r²SCAN predicts that monoclinic CuO$_{6}$RuTa in Pc, no. 7 has an average spin moment per Cu atom including induced moments of 1.02 μ_B and an average spin moment per Ru atom including induced moments of 2.62 μ_B.

r2SCAN+U gives monoclinic MnO$_{6}$PtSb in C2/c, no. 15 an average spin moment per Mn atom including induced moments of 4 μ_B.